Computed values

When Zr$_3$Se [Cmcm] (ε_[010] = +4.5%, uniaxial) is calculated with DFT-r2SCAN, the D(E) averaged from about 0.2 eV below to about 0.2 eV above E$_F$ is 0.709 states/eV per atom, the strain-induced change in total energy is 18.68 meV per atom and the stress along the uniaxial loading direction (positive for tension) is 5.831 GPa. When Ti2MnFePt2Ga2 [P-4m2] is calculated with r2SCAN+SOC, the MCA constant is -2.50 MJ/m³, the E$_{MCA}$ is -0.90 meV per magnetic atom and the spin contribution to the magnetization is 0.19 T. When Rh$_4$Ga$_3$Sn [I4/mmm] is calculated with DFT-r2SCAN, the bare conduction-electron plasma energy E$_p$ is 5.85 eV, the minimum unscreened ħω_p over polarizations is 5.07 eV, the lowest bulk plasmon energy is 18.31 eV, the total solar absorptance of an opaque surface is 44 %, the visible transmittance T$_{vis}$ at a film thickness of 10 nm is 28 % and the spectral width of the hyperbolic regime is 0.00 eV. When Ba$_2$N$_2$F [C2/c] is calculated with DFT-HSE06 (remark: doubtful: a missing or small moment may come from starting with too little spin, or none), the D(E) averaged from about 0.2 eV below to about 0.2 eV above E$_F$ is 0.137 states/eV per atom. When CaPdO(AsO$_4$) [P$\bar{1}$] is calculated with DFT-r2SCAN, the E$_f$ is -1.6 eV/atom. When HfZrCu2Ge4 [P4mm] is calculated with DFT-r2SCAN, the V$_{zz}$(Hf) is -1.97 ×10²¹ V/m², the quadrupole asymmetry parameter for hafnium is 0.00, the absolute value of eQV_zz/h at the hafnium nucleus is 160 MHz, the maximum hafnium nuclear quadrupole resonance (NQR) frequency is 34.3 MHz, the V$_{zz}$(Zr) is 0.19 ×10²¹ V/m² and the quadrupole asymmetry parameter for zirconium is 0.00. When a monoclinic HfSe$_3$(001)/brownmillerite Ca$_2$Al$_2$O$_5$(010) heterostructure is calculated with r2SCAN+rVV10 with HSE06 band edges, the valence band discontinuity ΔE$_v$ (positive if higher in the film) is 1.16 eV and the conduction band discontinuity ΔE$_c$ (positive if higher in the film) is -3.30 eV. When EuMg$_2$Cu$_9$ [P6$_3$/mmc] is calculated with DFT-r2SCAN, the stiffness matrix element C$_{11}$ is 162 GPa, the stiffness matrix element C$_{12}$ is 72.7 GPa, the stiffness matrix element C$_{13}$ is 69.4 GPa, the stiffness matrix element C$_{33}$ is 181 GPa and the stiffness matrix element C$_{44}$ is 42.0 GPa.